We ran HSE06 on BiCaIn [Cmcm, orthorhombic] and found that its theoretical band gap including spin-orbit coupling is 0.00 eV.
We ran r2SCAN+rVV10 on Pt<sub>2</sub>RhTe<sub>6</sub> [C2/m, monoclinic] and found that its total DOS at the Fermi energy calculated with SOC is 0.25 per eV per atom.